Calculated properties

monoclinic WMo3P6As2 (Cm) by PBEsol+DMFT => maximum long-time d-shell magnetic moment in the paramagnetic phase 0.066 Bohr magnetons, maximum instantaneous local moment of a d shell 1.709 Bohr magnetons, quasiparticle mass enhancement factor m*/mb 1.061
tetragonal LuFe2Si2 (I4/mmm), neutral Si vacancy defect (VSi), 25-atom supercell by PBEsol+DMFT => maximum long-time d-shell magnetic moment in the paramagnetic phase 1.154 Bohr magnetons, maximum instantaneous local moment of a d shell 2.030 Bohr magnetons
monoclinic TiAu4 (C2/m) by PBEsol+DMFT => maximum long-time d-shell magnetic moment in the paramagnetic phase 0.235 Bohr magnetons, maximum instantaneous local moment of a d shell 1.659 Bohr magnetons, quasiparticle mass enhancement factor m*/mb 1.202
monoclinic Ca2NbN3 (C2/c), under biaxial strain of -3% in the (010) plane, other dimensions fixed by PBEsol+DMFT => maximum long-time d-shell magnetic moment in the paramagnetic phase 0.000 Bohr magnetons, maximum instantaneous local moment of a d shell 1.580 Bohr magnetons
tetragonal YMn2Ge2 (I4/mmm), (100) facet, t_film = 7.8 Å by PBEsol+DMFT => maximum long-time d-shell magnetic moment in the paramagnetic phase 3.049 Bohr magnetons, maximum instantaneous local moment of a d shell 3.299 Bohr magnetons
tetragonal Rb2MoCl4Br2 (I4/mmm) by PBEsol+DMFT => maximum long-time d-shell magnetic moment in the paramagnetic phase 1.858 Bohr magnetons, maximum instantaneous local moment of a d shell 2.270 Bohr magnetons
tetragonal TiRhCu2 (I4/mmm) by PBEsol+DMFT => maximum long-time d-shell magnetic moment in the paramagnetic phase 0.103 Bohr magnetons, maximum instantaneous local moment of a d shell 1.603 Bohr magnetons, quasiparticle mass enhancement factor m*/mb 1.095
L12 FePd3 (Pm-3m), external pressure of 10 GPa by PBEsol+DMFT => maximum long-time d-shell magnetic moment in the paramagnetic phase 2.957 Bohr magnetons, maximum instantaneous local moment of a d shell 3.073 Bohr magnetons